Calculated properties

r²SCAN predicts that NaIO₃ in P6₃, no. 173 (remark: without LO-TO splitting) has a maximum zone-center phonon frequency (no LO-TO splitting) of 824 cm⁻¹. r²SCAN predicts that W₂ScN₄ in Pnnm, no. 58 has a net magnetic moment μ of 0.00 μ_B/atom. r²SCAN + spin-orbit coupling predicts that electrons in As2Te3O11 in P-1 has a Seebeck coefficient at 300 K and a carrier concentration of 1e+18 cm⁻³ of -552 uV/K, a Seebeck coefficient at 300 K and a carrier concentration of 1e+19 cm⁻³ of -354 uV/K, a Seebeck coefficient at 300 K and a carrier concentration of 1e+20 cm⁻³ of -162 uV/K and a Seebeck coefficient at 300 K and a carrier concentration of 1e+21 cm⁻³ of -40 uV/K. r²SCAN+U gives K4MgPu3O12 in Im-3m a magnetic moment on the plutonium atom of 2.03 Bohr magnetons. r²SCAN+rVV10 predicts that In₅Tl₆AuRb₆Cs₂ in R3̄, no. 148 has a modulus of rigidity (G) of 9 GPa and a tensile modulus of 22 GPa. SevenNet-0 (machine-learned potential) predicts that C40 NbSi₂ in P6₄22, no. 181 has a wavenumber of the lowest-lying optical phonon at the Brillouin zone centre (negative if imaginary) of 104.8 cm⁻¹. r²SCAN gives ZrSrSi in I4/mmm, no. 139 a net magnetic moment μ of 0.00 μ_B/atom. r²SCAN shifted to the HSE06 gap predicts that BaHAsO₄·H₂O in Pbca, no. 61 has a photon energy hν at the 1 per micron onset of direct absorption of 6.59 eV, a calculated E_onset − E_g of 0.43 eV, a photon energy hν at the 10 per micron onset of direct absorption of 7.23 eV, a 589 nm absorption coefficient due to k-conserving transitions of 0.00 per μm and an ideal PCE at 0.5 μm absorber thickness (direct transitions only) of 0.0 %. r²SCAN gives Ga₃Pt₄ZrCa₂ in P4̄m2, no. 115 an average Bader volume of Ca of 13.6 Å³, an average Bader volume of Zr of 14.8 Å³, an average Bader volume of Pt of 26.2 Å³ and an average Bader volume of Ga of 15.6 Å³. r²SCAN predicts that Al₄InAg₃Ca₂ in P4̄m2, no. 115 (remark: metallic, and in good metals electrons carry most of the heat) has a Pugh's ratio B/G of 2.70, a speed of longitudinal sound waves of 4.52 km/s, a transverse acoustic velocity of 2.25 km/s, a Debye velocity of 2.53 km/s, a Debye temperature (Θ_D) of 271 K and a κ_min of 0.65 W/(m K). r²SCAN+rVV10 gives AlSb in P4₂/mnm, no. 136 a max. phonon frequency of 352 cm⁻¹, a maximum ω_LO(Γ) of 349 cm⁻¹, an average phonon wavenumber of 195 cm⁻¹, a θ_D (from mean phonon frequency) of 374 K, a widest phononic band gap of 83 cm⁻¹ and an E_ZPE of 36.3 meV per atom. Measurements on AlSb (F-43m) find a zone-centre LO phonon of 42 meV (infrared reflectivity). Measurements on AlSb (zincblende, F-43m) find a Debye temperature of 292 K (300 K). r²SCAN+rVV10 with HSE06 band edges gives MgGeP₂(110) [I4̄2d] on top of CuGaSe₂(110) [I4̄2d] a VBO (MgGeP₂ relative to CuGaSe₂) of -0.364 eV and a CBO (MgGeP₂ relative to CuGaSe₂) of 0.358 eV.